Calculated properties

Calculations on Sc2S3 (R-3) with PBEsol yield a conventional cell volume (hexagonal axes) of 631.6 Å³ and a number of atoms in the cell of 30. With PET-OMat-S (machine-learned potential), we obtain for K2ThGeSeS3 (Pm) a conventional cell volume of 224.1 Å³ and a number of formula units Z of 1. Calculations on intermetallic Ag2Ga (P2/m) with r2SCAN yield a conventional cell volume (6 atoms) of 101.4 Å³. With rVV10, we obtain for ScAuTe3 (Cmc21) a conventional cell volume (20 atoms) of 580.6 Å³ and a volume per atom of 29.03 Å³.